Calculated properties

PZO (PbZrO3) (space group P21/c, #14), at 600 K | r²SCAN | cubic forces at classical thermal displacements percent of harmonic 22 | four phonon percent of heat carrying phonons scattering 14 | tunnelling percent of conductivity 38
Cs3GaSe3 (space group P21/c), at 300 K | r2SCAN+rVV10 | cubic forces at classical thermal displacements percent of harmonic 25 | four phonon percent of heat carrying phonons scattering 17 | tunnelling percent of conductivity 44